Calculated properties

formula, symmetry, functional, Re εr at 633 nm wavelength, absorptive part ε2 of the complex permittivity for 633 nm light
Au4Mg2Ca3, C2/m, r²SCAN, -11, 12
InIrLa3, P21/m, r²SCAN, -1.3, 21
GaCu5Y6, Cmmm, r²SCAN, -1.4, 9.3
Al2GaIr2NiTi3, Amm2, r²SCAN, 4.9, 27
MgLa2, I4/mmm, r²SCAN, -8.5, 23
Au5Pt, Cmmm, r²SCAN, -8.8, 15
Ir2Dy7Te2, Imm2, r²SCAN, 0.94, 12
In5Se, C2/m, r²SCAN, -14, 24
Hg2Y, P6/mmm, r²SCAN, -3.5, 18
InCuHf, P63mc, r²SCAN, 1.9, 17
IrCoFeV, Pmmm, r²SCAN, 11, 51
Y6C2TeS3, C2/m, r²SCAN, 5.8, 4.7
BaLiGe2, Pnma, r²SCAN, 8.2, 8.4
Th6Mn23-type Fe23Y6, Fm-3m, r²SCAN, 0.29, 19
UPd2Ge2, I4/mmm, r²SCAN, 0.15, 14
SnIr2RuSc4, R-3m, r²SCAN, -2.0, 14
Ni6FeMn, P4/mmm, r²SCAN, -8.3, 32
Rh4Zr3Ge2Si2, Immm, r²SCAN, 7.0, 23
Cu4PdNi, P4/mmm, r²SCAN, -11, 19
SnSr3N, Pm-3m, r²SCAN+rVV10, 4.3, 1.3
GaNi6Si, P4/mmm, r²SCAN, -14, 27
Rh2YCa, P4/mmm, r²SCAN, -5.5, 9.6
W3TiN4, Pm-3m, r²SCAN, -34, 8.8
NiLuGe2, Cmcm, r²SCAN, 4.5, 16